Calculated properties

Q: What does r2SCAN+rVV10 shifted to the HSE06 gap give for BaIn2As2 (P2/m, #10)?
A: The long-wavelength refractive index is 3.44, the high-frequency dielectric constant ε_∞ is 11.9, the refractive index at 589 nm is 4.28, the double refraction at long wavelengths is 0.139, the Δn at 589 nm is 0.282 and the E_onset (direct absorption, α = 1/μm) is 1.04 eV.

Task: estimate the r2SCAN shifted to the HSE06 gap result for K3GaO3 (C2/m).
Answer: long-wavelength refractive index 1.66, high-frequency dielectric constant ε_∞ 2.74, refractive index at 589 nm 1.68, double refraction at long wavelengths 0.040, Δn at 589 nm 0.043 and Abbe coefficient 35

Task: estimate the r2SCAN shifted to the HSE06 gap + spin-orbit coupling result for BiSc(PO4)2 (P-3m1, #164).
Answer: long-wavelength refractive index 1.90, high-frequency dielectric constant ε_∞ 3.61, refractive index at 589 nm 1.95, double refraction at long wavelengths 0.045, Δn at 589 nm 0.040 and Abbe coefficient 26

Q: What does r2SCAN shifted to the HSE06 gap give for TiIrO4 (Pc, #7)?
A: The long-wavelength refractive index is 3.68, the high-frequency dielectric constant ε_∞ is 13.6, the refractive index at 589 nm is 2.23, the double refraction at long wavelengths is 0.620, the Δn at 589 nm is 0.922 and the E_onset (direct absorption, α = 1/μm) is 1.13 eV.

Q: What does r2SCAN+rVV10 shifted to the HSE06 gap give for C12H11F3N6 (P-1, #2)?
A: The long-wavelength refractive index is 1.66, the high-frequency dielectric constant ε_∞ is 2.76, the refractive index at 589 nm is 1.70, the double refraction at long wavelengths is 0.329, the Δn at 589 nm is 0.361 and the Abbe coefficient is 26.

Task: estimate the r2SCAN+U shifted to the HSE06 gap result for La2MnCrO6 (P-1, #2).
Answer: long-wavelength refractive index 2.19, high-frequency dielectric constant ε_∞ 4.81, refractive index at 589 nm 2.26, double refraction at long wavelengths 0.080, Δn at 589 nm 0.095 and E_onset (direct absorption, α = 1/μm) 3.00 eV

Q: What does r2SCAN shifted to the HSE06 gap + spin-orbit coupling give for rubidium uranate (I4/mmm, #139)?
A: The long-wavelength refractive index is 1.81, the high-frequency dielectric constant ε_∞ is 3.27, the refractive index at 589 nm is 1.85, the double refraction at long wavelengths is 0.017, the Δn at 589 nm is 0.001 and the Abbe coefficient is 26.

Q: What does r2SCAN shifted to the HSE06 gap give for Sr2PdPuO6 (R-3, #148)?
A: The long-wavelength refractive index is 2.88, the high-frequency dielectric constant ε_∞ is 8.28, the refractive index at 589 nm is 5.08, the double refraction at long wavelengths is 0.134, the Δn at 589 nm is 1.565 and the E_onset (direct absorption, α = 1/μm) is 2.05 eV.

Q: What does r2SCAN shifted to the HSE06 gap give for vanadium dioxyfluoride (Cc, #9)?
A: The long-wavelength refractive index is 2.16, the high-frequency dielectric constant ε_∞ is 4.68, the refractive index at 589 nm is 2.27, the double refraction at long wavelengths is 0.233, the Δn at 589 nm is 0.255 and the Abbe coefficient is 15.

Task: estimate the r2SCAN+U shifted to the HSE06 gap result for Tl3Mn2SnF9 (P-3m1).
Answer: long-wavelength refractive index 1.85, high-frequency dielectric constant ε_∞ 3.41, refractive index at 589 nm 1.90, double refraction at long wavelengths 0.013, Δn at 589 nm 0.023 and Abbe coefficient 19

Task: estimate the r2SCAN shifted to the HSE06 gap result for ordered K1.5Na0.5CrO4 (C2/c, #15).
Answer: long-wavelength refractive index 1.85, high-frequency dielectric constant ε_∞ 3.41, refractive index at 589 nm 1.90, double refraction at long wavelengths 0.034, Δn at 589 nm 0.038 and Abbe coefficient 20
Experiment gives K1.5Na0.5CrO4 (hexagonal, P-3m1) a refractive index of 1.7278 (at 589 nm, in the basal plane).

Q: What does r2SCAN+rVV10 shifted to the HSE06 gap give for C11H20N2O3 (P1, #1)?
A: The long-wavelength refractive index is 1.59, the high-frequency dielectric constant ε_∞ is 2.52, the refractive index at 589 nm is 1.60, the double refraction at long wavelengths is 0.066, the Δn at 589 nm is 0.070 and the Abbe coefficient is 62.

Q: What does r2SCAN shifted to the HSE06 gap give for Ca3InN3 (Cmcm, #63)?
A: The long-wavelength refractive index is 2.66, the high-frequency dielectric constant ε_∞ is 7.05, the refractive index at 589 nm is 2.99, the double refraction at long wavelengths is 0.683, the Δn at 589 nm is 1.339 and the E_onset (direct absorption, α = 1/μm) is 0.99 eV.

Task: estimate the r2SCAN shifted to the HSE06 gap result for Na2SrCeO4 (P2/m, #10).
Answer: long-wavelength refractive index 1.84, high-frequency dielectric constant ε_∞ 3.39, refractive index at 589 nm 1.88, double refraction at long wavelengths 0.167, Δn at 589 nm 0.184 and Abbe coefficient 29

Q: What does r2SCAN+rVV10 shifted to the HSE06 gap give for ordered TeBr0.5Cl0.5 (C2/m, #12)?
A: The long-wavelength refractive index is 3.20, the high-frequency dielectric constant ε_∞ is 10.3, the refractive index at 589 nm is 4.22, the double refraction at long wavelengths is 0.646, the Δn at 589 nm is 1.485 and the E_onset (direct absorption, α = 1/μm) is 1.94 eV.

Q: What does r2SCAN shifted to the HSE06 gap give for GeSiON2 (P21)?
A: The long-wavelength refractive index is 1.82, the high-frequency dielectric constant ε_∞ is 3.30, the refractive index at 589 nm is 1.84, the double refraction at long wavelengths is 0.083, the Δn at 589 nm is 0.087 and the Abbe coefficient is 51.